Calculated properties

| crystal | symmetry | method | result |
|---|---|---|---|
| NbRuOsGa | F-43m | r2SCAN | net magnetic moment 0.00 μB/formula unit |
| Mn3GaN | Pm-3m | r2SCAN | M_tot 8.75 μB per formula unit |